compound & space group & system & theory & remark & result \\
\hline
SrBiSbB2O7 & R3 & - & RS-DDH & - & computed band gap 4.26 eV \\
InTe (100) [Fm-3m]/Zr2N2S (0001) [P63/mmc] interface & - & - & r2SCAN+rVV10 & this method failed a lab check: work of separation & work of separation 0.50 J/m² \\
PtGe2 & Pnnm & - & r²SCAN & - & bulk modulus 128 GPa \\
tetragonal HfAl2 & I41/amd & - & r²SCAN & - & permittivity at 633 nm (ε1) 0.46; permittivity at 633 nm (ε2) 24 \\
orthorhombic HfGa3Al2 & Cmmm & - & r²SCAN & - & reflectance (450 nm) 66 %; reflectance (550 nm) 63 %; reflectance (633 nm) 65 %; reflectance (650 nm) 66 % \\
α-Ga2O3 & - & - & r²SCAN & - & isochoric specific heat at 298 K 0.491 J/(g K) \\
rhombohedral perovskite LaAlO3 & - & Ca_{La}-V_{La} & r²SCAN & Ca_La–v_La(-4) may not be converged & lowest energy found relative to the nearest pair (charge -4, 5.36 Å apart) -0.13 eV; lowest energy found relative to the nearest pair (charge -4, 5.37 Å apart) -0.14 eV \\
triclinic KMn(SeO4)2 & P-1 & - & r2SCAN and HSE06 & - & static permittivity 7.4 \\
orthorhombic SrPdCu2Ga & Imm2 & - & r²SCAN & - & absorption of a small sphere in water (400 to 700 nm) 28 μm²/μm³; absorption of a small sphere in water (700 to 1350 nm) 4.6 μm²/μm³ \\
tetragonal BaCu2Al2 & I4/mmm & - & r²SCAN & - & width of hyperbolic range 0.00 eV; mean interband ε2 from 800 to 2500 nm 25 \\
monoclinic Ni2PtF8 & C2/m & - & r2SCAN+U & - & net moment 0.00 μB/atom \\
NpSbSe4 & C2/m & - & HSE06 & - & computed band gap 0.00 eV \\
HfZrO4 & Pc & Ga_{Hf}-Ti_{Hf}, compositionally ordered alloy & r²SCAN & - & binding energy (positive if they attract) (Ga_Hf(0) + Ti_Hf(0) → Ga_Hf–Ti_Hf(0)) 0.25 eV; binding energy (positive if they attract) (Ga_Hf(-1) + Ti_Hf(0) → Ga_Hf–Ti_Hf(-1)) 0.15 eV; binding energy (positive if they attract) (Ga_Hf(-1) + Ti_Hf(-1) → Ga_Hf–Ti_Hf(-2)) -0.07 eV; binding energy (positive if they attract) (Ga_Hf(-1) + Ti_Hf(-2) → Ga_Hf–Ti_Hf(-3)) -0.17 eV \\
monoclinic KH2PO2 & C2/c & (010) facet, 2 H termination above K, from the bulk band edges & r²SCAN & - & surface electron affinity 0.31 eV \\
FrAg5Cl6 & C2/m & - & r2SCAN+rVV10 & - & field gradient Vzz (Fr) -12.9 ×10²¹ V/m²; field gradient's asymmetry (Fr) 0.08 \\
TaSi2 (0001) [P6422]/Mg2V2O7 (001) [P-1] interface & - & - & r2SCAN+rVV10 & - & shortest distance across 1.70 Å; interface dipole -0.01 eV \\
tetragonal Nd2PdPb & P42/mnm & - & r²SCAN & 4f moments left out & net moment 0.00 μB/atom \\
tetragonal MnCu3 & I4/mmm & - & r²SCAN & - & volume 12.2 Å³/atom \\
V10Ge7 & P-31m & - & r²SCAN & - & mean Bader basin volume (V) 11.1 Å³; mean Bader basin volume (Ge) 18.4 Å³ \\
tetragonal Sc2CoAu & P4/mmm & - & r²SCAN & - & reflectance (450 nm) 45 %; reflectance (550 nm) 48 %; reflectance (633 nm) 44 %; reflectance (650 nm) 44 % \\
CrSi2-type TaGe2 & - & - & PBEsol + spin-orbit coupling & - & plasma energy 3.7 eV; root mean square Fermi speed 0.45 ×10⁶ m/s; states of both spins at Fermi level 0.41 per eV per atom; electron phonon coupling lambda 0.51; transport electron phonon coupling 0.49; phonon energy below which half of the transport coupling lies 16 meV \\
Mg9Si5 & P63/m & Al substituting for Si (site 2 of 3), 1 in 10 & PBEsol+D3 & - & density of states within about 0.4 eV of the Fermi level 0.217 states/eV per atom \\
cubic RhCu2Al & F-43m & - & HSE06 & - & lowest optical phonon at the zone centre (negative if imaginary) 158.2 cm⁻¹ \\
MoS2 (0001) [R3m]/GaN (0001)A [P63mc] interface & - & - & r2SCAN+rVV10 & - & work of separation 0.560 J/m²; shortest distance across 1.61 Å; interface dipole 0.221 eV \\
monoclinic Tl2HgAuCl6 & C2/m & - & HSE06 & - & computed least direct gap 1.55 eV; computed band gap with spin-orbit coupling 1.50 eV \\
ZrNbO4 & C2/m & - & G0W0 from r2SCAN & - & electrons' onset of fast impact ionisation by G0W0 5.69 eV; computed band gap by G0W0, as the ionisation rates use it 1.19 eV; lifetime of electrons 15 eV above the conduction bottom by G0W0 0.97 fs \\
monoclinic Ca2PbVCl8 & P2/m & - & r2SCAN+U+rVV10 & - & computed least direct gap 2.94 eV; computed band gap with spin-orbit coupling 2.35 eV \\
Li2CdGeO4 & Pmn21 & electrons & r2SCAN + spin-orbit coupling & - & Seebeck coefficient at 300 K (doping 1e+18 per cm³) -365 μV/K; Seebeck coefficient at 300 K (doping 1e+19 per cm³) -179 μV/K; Seebeck coefficient at 300 K (doping 1e+20 per cm³) -52 μV/K \\
tetragonal BaLaS2F & P4/nmm & (100) biaxial strain, ε = +1% & PBEsol+D3(BJ) & - & lowest optical phonon at the zone centre (negative if imaginary) -28.02 cm⁻¹ \\
orthorhombic Ti2Rh3Ge & Cmmm & - & r²SCAN & - & reflectance (450 nm) 55 %; reflectance (550 nm) 51 %; reflectance (633 nm) 51 %; reflectance (650 nm) 51 % \\
orthorhombic Ba5GeSb2 & Pnma & - & r2SCAN+rVV10 & - & mean Bader charge (Ba) 1.17 e; mean Bader charge (Ge) -2.05 e; mean Bader charge (Sb) -1.91 e \\
Hf2Ti2GeSi7 & C2 & neutral Si vacancy (next to 1 Ge, 3 Hf, 4 Si and 2 Ti), 24-atom cell, from the pure elements & PBEsol & - & defect formation energy 2.71 eV \\